First-principles data

When the La-Pd-Au-Sn compound La2PdAu3Sn2 [P3m1] is calculated with r²SCAN, the CIE 1976 lightness is 73, the color coordinate a* is 1, the CIELAB b* (+ yellow, − blue) is 2 and the chroma (C*_ab) is 3.